First-principles data

Within r2SCAN+rVV10 with HSE06 band edges, a chlorine dopant on a sulfur site in Rb$_{2}$Pt$_{3}$S$_{4}$ (Fmmm, No. 69) (in the growth that favours it most) is found to have an E$_{form}$ at the VBM (q = +1) of 1.47 eV, an E$_{form}$ at the VBM (q = 0) of 2.68 eV, an E$_{form}$ at the VBM (q = -1) of 4.04 eV and an E$_{form}$ at the VBM (q = -2) of 6.49 eV.
Within r2SCAN+rVV10 with HSE06 band edges, selenium on the germanium site in Ge$_{2}$TeSe (R3m, No. 160) (site 3a at 0 0 0.17, in the growth that favours it most) (remark: further charges may be stable) is found to have an E$_{form}$ at the VBM (q = 0) of 0.70 eV, an E$_{form}$ at the VBM (q = -2) of 0.85 eV and an E$_{form}$ at the VBM (q = -4) of 1.41 eV.
A lanthanum dopant on a strontium site in SrBiS$_{2}$F (P4/nmm, No. 129) (in the growth that favours it most) was studied in r2SCAN+rVV10 with HSE06 band edges (remark: further charges may be stable; By its imaginary polar vibration the perfect crystal would distort at 0 K, and these numbers are for the undistorted form; Its formation energy is below zero at every Fermi level, so either the crystal takes up this defect in bulk, or a competing phase that would limit it isn't listed), where its E$_{form}$ at the VBM (q = +1) equals -1.57 eV and its E$_{form}$ at the VBM (q = 0) equals -0.34 eV.
Within r2SCAN+rVV10 with HSE06 band edges, a fluorine dopant on a tellurium site in Ba$_{2}$YGaTe$_{5}$ (Cmc2$_{1}$, No. 36) (site 4a at 0 0.35 0.68, in the growth that favours it most) is found to have an E$_{form}$ at the VBM (q = +1) of 0.60 eV and an E$_{form}$ at the VBM (q = 0) of 1.67 eV.
A vacant cesium site in Cs$_{2}$Ac$_{2}$ZrSe$_{6}$ (C2/m, No. 12) (in the growth that favours it most) was studied in r2SCAN+rVV10 with HSE06 band edges (remark: further charges may be stable), where its E$_{form}$ at the VBM (q = +1) equals 1.27 eV, its E$_{form}$ at the VBM (q = 0) equals 1.52 eV and its E$_{form}$ at the VBM (q = -1) equals 2.06 eV.
Within r2SCAN with HSE06 band edges, a tungsten dopant on a vanadium site in IrV$_{3}$O$_{9}$ (C2/c, No. 15) (site 8f at 0.12 0.1 0.18, in the growth that favours it most) (remark: further charges may be stable) is found to have an E$_{form}$ at the VBM (q = 0) of 1.90 eV.
Within r2SCAN with HSE06 band edges, a silicon dopant on a nitrogen site in cubic AlN (F$\bar{4}$3m, No. 216) (in the growth that favours it most) (remark: further charges may be stable) is found to have an E$_{form}$ at the VBM (q = +3) of 0.77 eV, an E$_{form}$ at the VBM (q = +2) of 1.91 eV, an E$_{form}$ at the VBM (q = +1) of 3.54 eV, an E$_{form}$ at the VBM (q = 0) of 5.94 eV and an E$_{form}$ at the VBM (q = -1) of 9.20 eV.
A lithium dopant on a cadmium site in Cd$_{3}$BeTe$_{4}$ (I$\bar{4}$2m, No. 121) (site 2a at 0 0 0, in the growth that favours it most) was studied in r2SCAN+rVV10 with HSE06 band edges, where its E$_{form}$ at the VBM (q = 0) equals 0.86 eV and its E$_{form}$ at the VBM (q = -1) equals 0.92 eV.
Interstitial H in PtN2S2 (C2/m) (in the growth that favours it most) was studied in r2SCAN+rVV10 with HSE06 band edges, where its E$_{form}$ at the VBM (q = +1) equals -0.03 eV, its E$_{form}$ at the VBM (q = 0) equals 1.51 eV and its E$_{form}$ at the VBM (q = -1) equals 3.52 eV.
A magnesium dopant on an aluminum site in Al$_{2}$SbAs (I$\bar{4}$2d, No. 122) (in the growth that favours it most) was studied in r2SCAN+rVV10 with HSE06 band edges, where its E$_{form}$ at the VBM (q = 0) equals 1.27 eV and its E$_{form}$ at the VBM (q = -1) equals 1.31 eV.
The magnesium interstitial in bixbyite Dy$_{2}$O$_{3}$ (in the growth that favours it most) was studied in r2SCAN with HSE06 band edges, where its E$_{form}$ at the VBM (q = +2) equals -5.65 eV.
Within r2SCAN+rVV10 with HSE06 band edges, a fluorine dopant on an oxygen site in Bi$_{6}$TeO$_{12}$ (R$\bar{3}$, No. 148) (site 18f at 0.04 0.2 0.39, in the growth that favours it most) is found to have an E$_{form}$ at the VBM (q = +1) of -1.44 eV and an E$_{form}$ at the VBM (q = -1) of 3.15 eV.
A magnesium dopant on a terbium site in zircon-type TbPO$_{4}$ (in the growth that favours it most) was studied in r2SCAN with HSE06 band edges (remark: further charges may be stable), where its E$_{form}$ at the VBM (q = 0) equals 2.24 eV and its E$_{form}$ at the VBM (q = -1) equals 3.60 eV.
O on F's site in SrYF5 (C2/c) (site 4e at 0 0.88 0.25, in the growth that favours it most) was studied in r2SCAN with HSE06 band edges, where its E$_{form}$ at the VBM (q = +3) equals -1.72 eV, its E$_{form}$ at the VBM (q = +2) equals -1.00 eV, its E$_{form}$ at the VBM (q = 0) equals 1.81 eV and its E$_{form}$ at the VBM (q = -1) equals 5.80 eV.
Sulfur on the indium site in BiInS$_{3}$ (Pnma, No. 62) (in the growth that favours it most) was studied in r2SCAN+rVV10 with HSE06 band edges, where its E$_{form}$ at the VBM (q = +1) equals 0.30 eV, its E$_{form}$ at the VBM (q = 0) equals 1.65 eV and its E$_{form}$ at the VBM (q = -1) equals 3.05 eV.
Within r2SCAN+rVV10 with HSE06 band edges, the hydrogen interstitial in WMoSe$_{2}$S$_{2}$ (P$\bar{6}$m2, No. 187) (in the growth that favours it most) is found to have an E$_{form}$ at the VBM (q = +1) of 0.84 eV, an E$_{form}$ at the VBM (q = 0) of 2.05 eV and an E$_{form}$ at the VBM (q = -1) of 3.70 eV.
Within r2SCAN with HSE06 band edges, a vacant nitrogen site in rocksalt YN (Fm$\bar{3}$m, No. 225) (in the growth that favours it most) (remark: further charges may be stable; Its formation energy is below zero at every Fermi level, so either the crystal takes up this defect in bulk, or a competing phase that would limit it isn't listed) is found to have an E$_{form}$ at the VBM (q = +2) of -2.83 eV.
Cesium on the thulium site in CsTmZnSe$_{3}$ (Cmcm, No. 63) (in the growth that favours it most) was studied in r2SCAN+rVV10 with HSE06 band edges (remark: further charges may be stable), where its E$_{form}$ at the VBM (q = 0) equals 2.95 eV, its E$_{form}$ at the VBM (q = -1) equals 3.65 eV and its E$_{form}$ at the VBM (q = -2) equals 4.89 eV.
Nb on W's site in W3Se4S2 (P-6m2) (site 1a at 0 0 0, in the growth that favours it most) was studied in r2SCAN+rVV10 with HSE06 band edges (remark: further charges may be stable; The perfect crystal gains by a distortion that a defect or a carrier set off in another calculation, so it is probably unstable at 0 K, and these numbers are for the undistorted form), where its E$_{form}$ at the VBM (q = 0) equals 0.04 eV and its E$_{form}$ at the VBM (q = -1) equals 0.15 eV.
Within r2SCAN+rVV10 with HSE06 band edges, a nitrogen dopant on an oxygen site in Te$_{4}$O$_{9}$ (R$\bar{3}$, No. 148) (site 18f at 0.03 0.77 0.55, in equilibrium with the phases into which the crystal would decompose) (remark: further charges may be stable) is found to have an E$_{form}$ at the VBM (q = +3) of 1.16 eV, an E$_{form}$ at the VBM (q = +2) of 1.91 eV, an E$_{form}$ at the VBM (q = +1) of 3.23 eV, an E$_{form}$ at the VBM (q = 0) of 4.72 eV and an E$_{form}$ at the VBM (q = -1) of 6.18 eV.
An iron dopant on a cadmium site in HgCd$_{3}$Te$_{4}$ (I$\bar{4}$2m, No. 121) (site 2b at 0 0 0.5, in the growth that favours it most) was studied in r2SCAN+rVV10 with HSE06 band edges, where its E$_{form}$ at the VBM (q = +1) equals 0.11 eV, its E$_{form}$ at the VBM (q = 0) equals 0.45 eV and its E$_{form}$ at the VBM (q = -1) equals 1.76 eV.
Within r2SCAN with HSE06 band edges, indium on the zinc site in Cu$_{2}$ZnIn$_{2}$S$_{5}$ (Cm, No. 8) (in the growth that favours it most) is found to have an E$_{form}$ at the VBM (q = +1) of -0.49 eV, an E$_{form}$ at the VBM (q = 0) of 0.65 eV and an E$_{form}$ at the VBM (q = -1) of 2.58 eV.
Ti vacancy in PbTiO3 (C2/c) (site 4e at 0 0.7 0.25, in the growth that favours it most) was studied in r2SCAN with HSE06 band edges, where its E$_{form}$ at the VBM (q = +1) equals 2.93 eV, its E$_{form}$ at the VBM (q = 0) equals 3.60 eV, its E$_{form}$ at the VBM (q = -1) equals 4.93 eV, its E$_{form}$ at the VBM (q = -2) equals 6.36 eV and its E$_{form}$ at the VBM (q = -4) equals 9.27 eV.
A Sb dopant on a Sn site in Cu2HgSnSeS3 (Cm) (under the most favorable growth conditions for the defect) was studied in r2SCAN with HSE06 band edges (remark: further charges may be stable), where its E$_{form}$ at the VBM (q = +1) equals 0.21 eV.